According to PET-OMAD-S (machine-learned potential), orthorhombic titanium diselenide (TiSe2) (space group Pbcn) (-2.4% biaxial strain parallel to (001)) has a ΔE vs. the undeformed cell of 9.905 meV atom⁻¹ and a direction-averaged in-plane stress σ_ip (positive for tension) of -3.238 GPa.

At the rVV10 level, alpha-lead(II) oxide (space group P4/nmm) (-1% [110] uniaxial strain) shows a ΔE vs. the undeformed cell of 0.693 meV atom⁻¹ and a uniaxial stress (tension positive) of -1.069 GPa.

At the rigid-ion Morse (force field) level, high-temperature hexagonal barium aluminate (-2.4% biaxial strain parallel to (0001)) shows a ΔE vs. the undeformed cell of 9.563 meV atom⁻¹ and a direction-averaged in-plane stress σ_ip (positive for tension) of -4.511 GPa.

According to r2SCAN, trigonal CdZn5S4Se2 (space group P3m1) (shear strain of +4.5% between the [0001] and [11-20] directions) has a ΔE vs. the undeformed cell of 3.230 meV atom⁻¹ and a stress in shear of 1.066 GPa.

At the PBEsol level, monoclinic Cu4ScInAl2S4Se4 (space group C2) ((100)-plane biaxial strain: +2%, cell clamped out of plane) shows a ΔE vs. the undeformed cell of 7.966 meV atom⁻¹ and a direction-averaged in-plane stress σ_ip (positive for tension) of 3.082 GPa.

At the PET-OMAD-S+D3(BJ) (machine-learned potential) level, triclinic C16H4Cl4N4 (space group P-1) ((010)-plane biaxial strain: +1%, cell clamped out of plane) (remark: doubtful: it relaxed to a cell whose proportions differ from the given one's by over 8%) shows a ΔE vs. the undeformed cell of 0.235 meV atom⁻¹ and a direction-averaged in-plane stress σ_ip (positive for tension) of 0.278 GPa.

At the MACE-MPA-0 (machine-learned potential) level, L10 VIr (space group P4/mmm) (+5.4% shear strain between [110] and [001]) shows a ΔE vs. the undeformed cell of 14.11 meV atom⁻¹ and a stress in shear of 6.087 GPa.

According to LDA, tetragonal AgBiOSe (space group P4/nmm) (-3% biaxial strain parallel to (110)) has a ΔE vs. the undeformed cell of 18.03 meV atom⁻¹ and a direction-averaged in-plane stress σ_ip (positive for tension) of -5.502 GPa.

At the r2SCAN level, Ga2Sc3N5 (space group C2/m) (+3% biaxial strain in the (010) plane, other dimensions held) (remark: doubtful: two programs disagree under PBEsol) shows a ΔE vs. the undeformed cell of 27.93 meV atom⁻¹.

According to r2SCAN, orthorhombic lithium tetraselenophosphate (Li3PSe4) (space group Pmn21) (-2.4% biaxial strain parallel to (010)) has a ΔE vs. the undeformed cell of 3.497 meV atom⁻¹ and a direction-averaged in-plane stress σ_ip (positive for tension) of -1.006 GPa.

At the PBEsol level, monoclinic ordered Mg0.75Zn0.25O (space group C2/m) (-0.75% biaxial strain parallel to (100)) shows a ΔE vs. the undeformed cell of 1.421 meV atom⁻¹ and a direction-averaged in-plane stress σ_ip (positive for tension) of -2.938 GPa.

According to r2SCAN, tetragonal BaMgZrSe4 (space group P4/nbm) (+2.4% biaxial strain parallel to (001)) has a ΔE vs. the undeformed cell of 5.747 meV atom⁻¹ and a direction-averaged in-plane stress σ_ip (positive for tension) of 1.126 GPa.

According to PBEsol, trigonal SrBi2O6 (space group P-31m) (+1.5% biaxial strain parallel to (10-10)) has a ΔE vs. the undeformed cell of 2.582 meV atom⁻¹ and a direction-averaged in-plane stress σ_ip (positive for tension) of 1.703 GPa.

According to PET-OMAD-S+D3(BJ) (machine-learned potential), beta-aluminum titanate (-1% [001] uniaxial strain) has a ΔE vs. the undeformed cell of 0.806 meV atom⁻¹ and a uniaxial stress (tension positive) of -2.638 GPa.

At the r2SCAN level, rhombohedral GaAlB2N4 (space group R3m) (+0.5% biaxial strain parallel to (0001)) shows a ΔE vs. the undeformed cell of 0.610 meV atom⁻¹ and a direction-averaged in-plane stress σ_ip (positive for tension) of 2.827 GPa.

At the r2SCAN level, AcSCl (space group F-43m) (+1% biaxial strain in the (111) plane, other dimensions held) shows a ΔE vs. the undeformed cell of 2.301 meV atom⁻¹ and a direction-averaged in-plane stress σ_ip (positive for tension) of 1.229 GPa.

At the PBEsol level, Ca4TeSeF4 (space group Cmmm) (+2% biaxial strain in the (001) plane) shows a ΔE vs. the undeformed cell of 4.557 meV atom⁻¹ and a direction-averaged in-plane stress σ_ip (positive for tension) of 1.969 GPa.

At the r2SCAN level, orthorhombic La4NiO8 (space group Cmmm) (+0.5% [001] uniaxial strain) shows a ΔE vs. the undeformed cell of 0.123 meV atom⁻¹ and a uniaxial stress (tension positive) of 0.683 GPa.

According to r2SCAN+SOC, monoclinic LaAlTe2 (space group Pm) (-1.2% [001] uniaxial strain) has a ΔE vs. the undeformed cell of 1.279 meV atom⁻¹ and a uniaxial stress (tension positive) of -1.145 GPa.

According to BLYP, rhombohedral LuCuO2 (space group R-3m) (-1% biaxial strain parallel to (10-10)) has a ΔE vs. the undeformed cell of 2.485 meV atom⁻¹ and a direction-averaged in-plane stress σ_ip (positive for tension) of -2.579 GPa.

At the SevenNet-0 (machine-learned potential) level, tetragonal NbMoAl6 (space group P4/mmm) (-1.5% [001] uniaxial strain) shows a ΔE vs. the undeformed cell of 1.002 meV atom⁻¹ and a uniaxial stress (tension positive) of -1.565 GPa.

At the PET-MAD-S 1.6 (machine-learned potential) level, orthorhombic Tl2H2I3Br (space group Fmm2) (+0.5% biaxial strain parallel to (001)) shows a ΔE vs. the undeformed cell of 0.144 meV atom⁻¹ and a direction-averaged in-plane stress σ_ip (positive for tension) of 0.141 GPa.

At the PBEsol level, Li2Ga2Se3Te (space group C2) (-2% biaxial strain in the (010) plane) shows a ΔE vs. the undeformed cell of 3.315 meV atom⁻¹ and a direction-averaged in-plane stress σ_ip (positive for tension) of -1.108 GPa.

At the PET-OMat-S (machine-learned potential) level, AuCu2GaS4 (space group I-42m) (-2% biaxial strain in the (001) plane) shows a ΔE vs. the undeformed cell of 2.421 meV atom⁻¹ and a direction-averaged in-plane stress σ_ip (positive for tension) of -0.990 GPa.